{"compound": "Ta21Os8C18", "space_group": "P-3", "method": "r²SCAN", "remark": "the magnetic order is undecided", "net moment per formula unit [μB]": 0.52}
{"compound": "Ti6ZnGa", "space_group": "P-6m2, no. 187", "method": "r²SCAN", "net moment per formula unit [μB]": 0.11}
{"compound": "CoPd", "space_group": "I41/amd", "method": "r²SCAN", "net moment per formula unit [μB]": 2.33}
{"compound": "Co2NiGa3", "space_group": "P4/mmm", "method": "r²SCAN", "net moment per formula unit [μB]": 0.00}
{"compound": "K2Y4(CN2)7", "space_group": "C2/m, no. 12", "method": "r²SCAN", "net moment per formula unit [μB]": 0.00}
{"compound": "rock-salt YBi", "space_group": "Fm-3m", "method": "r2SCAN+D4", "net moment per formula unit [μB]": 0.00}
{"compound": "FeNiHf2O6", "space_group": "R3, no. 146", "method": "GGA-PBEsol", "remark": "another spin order may be lower", "net moment per formula unit [μB]": 6.0}
{"compound": "Ca2Tm6CP6", "space_group": "Fm-3m, no. 225", "method": "r²SCAN", "remark": "4f moments left out", "net moment per formula unit [μB]": 0.00}
{"compound": "AcNiAl", "space_group": "P4/nmm, no. 129", "method": "r²SCAN", "net moment per formula unit [μB]": 0.00}
{"compound": "Ti3Ge2", "space_group": "P4/mbm, no. 127", "method": "r²SCAN", "remark": "the magnetic order is undecided", "net moment per formula unit [μB]": 0.00}
{"compound": "GeSe (germanium selenide)", "space_group": "Cmcm, no. 63", "method": "r2SCAN+rVV10", "net moment per formula unit [μB]": 0.00}
{"compound": "KHgBi", "space_group": "P-6m2, no. 187", "method": "r2SCAN+rVV10", "net moment per formula unit [μB]": 0.00}
{"compound": "NaPdVF6", "space_group": "P31c", "method": "PBE+U", "net moment per formula unit [μB]": 0.00}
{"compound": "YFeTe3", "space_group": "Pm-3m, no. 221", "method": "GGA-PBE", "remark": "doubtful; another spin order may be lower", "net moment per formula unit [μB]": 2.66}
{"compound": "Cs2AlVTe4", "space_group": "C2, no. 5", "method": "HSE12s", "remark": "another spin order may be lower", "net moment per formula unit [μB]": 2.0}
{"compound": "MnUSnO6", "space_group": "P312, no. 149", "method": "r2SCAN+U", "net moment per formula unit [μB]": 5.00}